r2SCAN, with a core hole run on K3TmV2O8 (P-3m1) finished: mean O 1s binding energy with a core hole = 527.92 eV, range of the O 1s binding energies over the sites = 0.29 eV
r2SCAN, with a core hole run on SnTa2O6 (C2/c), element: O finished: mean O 1s binding energy with a core hole = 529.29 eV, range of the O 1s binding energies over the sites = 0.23 eV